We ran optB88-vdW on B1 cesium hydride and found that its volume of the conventional unit cell is 254.1 Å³ and its number of atoms in the cell is 8.
We ran r2SCAN+U on FeP2O7 in P21 and found that its volume of the conventional unit cell (20 atoms) is 271.6 Å³.
When trigonal SnSeTe in P-3m1, #164 is calculated with vdW-DF-cx, the volume of the conventional unit cell (Z = 2) is 176.1 Å³.
We ran vdW-DF2 on hexagonal NiCu in P-6m2, #187 and found that its volume of the conventional unit cell (Z = 1) is 24.73 Å³.
When orthorhombic Sr$_{3}$LaTi$_{4}$N$_{8}$ in Pmm2, #25 is calculated with r2SCAN, the volume of the conventional unit cell is 229.1 Å³ and the number of atoms in the cell is 16.
We ran r2SCAN on monoclinic SrCdSi$_{2}$O$_{6}$ in C2/c, #15 and found that its volume of the conventional unit cell (Z = 4) is 509.2 Å³.
We ran r2SCAN on tetragonal Sr$_{10}$MnRu$_{4}$O$_{20}$ in I4/m, #87 and found that its volume of the conventional unit cell (Z = 2) is 960.4 Å³.
We ran r2SCAN+rVV10 on monoclinic Bi$_{2}$GeS$_{5}$ in C2/c, #15 and found that its volume of the conventional unit cell is 1620 Å³ and its number of formula units Z is 8.
When TlMnFeF6 in C2/c is calculated with PBE+U, the volume of the conventional unit cell is 614.5 Å³ and the number of formula units Z is 4.
When tetragonal GeSi$_{7}$ in P-4m2, #115 is calculated with PET-OMAD-S (machine-learned potential), the volume of the conventional unit cell is 162.6 Å³, the number of formula units Z is 1 and the volume per atom is 20.32 Å³.
When tetragonal BaZnSi$_{3}$ in I4mm, #107 is calculated with MS-PBEl, the volume of the conventional unit cell (Z = 2) is 205.2 Å³.
We ran PBEsol on rhombohedral yttrium scandate (YScO$_{3}$) in R3c, #161 and found that its volume of the conventional unit cell (hexagonal axes) is 378.0 Å³ and its number of formula units Z is 6.